Within MACE-MPA-0 (machine-learned potential), rock-salt BaTe is found to have a unit-cell volume of 355.3 Å³ and a number of formula units Z of 4.